Computed values

Fe$_{7}$Si$_{4}$O$_{16}$ [P2$_{1}$/c] by PBEsol+DMFT at 600 K => magnetic-ion share of the DOS at whichever edge of that gap has the smaller share 0.00 %